Calculated properties

Ge2Se3 (space group P-3m1) by GGA-PBEsol => phonon contribution to the resistivity at T = 300 K along the best-conducting axis 40.43 μΩ·cm, resistivity anisotropy ρ_max/ρ_min 1.17, phonon contribution to the electrical resistivity at 77 K (Ziman formula) 8.37 μΩ·cm, temperature coefficient of the phonon-limited resistivity at 300 K 0.348 % per K, electron mean free time in the Drude model at 300 K 5.6 fs, PBEsol plasma energy 4.51 eV